Within HSE06, In$_{5}$AsSb$_{4}$ in Cm, #8 is found to have a unit cell volume of 672.7 Å³ and a number of formula units Z of 2. Within r²SCAN, Sc$_{6}$AsSe$_{5}$ in C2/m, #12 is found to have a unit cell volume of 491.5 Å³ and a number of atoms in the cell of 24. Within PBEsol, SrSnSSe in Pmm2 is found to have a conventional cell volume of 108.8 Å³ and a number of atoms in the cell of 4. Within PBEsol, BAl$_{6}$P$_{6}$Sb in R3m, #160 is found to have a unit cell volume (hexagonal axes, Z = 3) of 850.8 Å³. inverse perovskite Ba$_{3}$PbO in Pm$\bar{3}$m, #221 was studied in PBE, where its volume of the conventional unit cell (Z = 1) equals 168.1 Å³ and its volume per atom equals 33.61 Å³. CO$_{2}$ in Pnma, #62 was studied in HSE06+D3, where its unit cell volume equals 183.7 Å³, its number of formula units Z equals 4 and its volume per atom equals 15.31 Å³. La$_{2}$ZnO$_{2}$Cl$_{4}$ in P$\bar{4}$m2, #115 was studied in r2SCAN+rVV10, where its unit cell volume equals 186.4 Å³ and its number of atoms in the cell equals 9. Within r²SCAN, Li$_{8}$Ba$_{3}$Ca$_{3}$Si$_{4}$N$_{12}$ in P2, #3 is found to have a unit cell volume of 367.2 Å³, a number of formula units Z of 1 and a volume per atom of 12.24 Å³. BaGdI$_{4}$ in C2/c, #15 was studied in r2SCAN+rVV10, where its cell volume equals 935.3 Å³ and its number of formula units Z equals 4. Within r2SCAN+U, Li$_{2}$CoTi$_{4}$O$_{4}$(AsO$_{4}$)$_{4}$ in P1, #1 is found to have a unit cell volume of 740.9 Å³ and a number of atoms in the cell of 62. Within MACE-MPA-0 (machine-learned potential), NaHgSbS$_{4}$ in I$\bar{4}$, #82 is found to have a unit cell volume of 432.5 Å³ and a number of formula units Z of 2. Within r²SCAN, TaFe4B2 in Cmmm is found to have a cell volume V of 147.0 Å³, a number of formula units Z of 2 and a volume per atom of 10.50 Å³.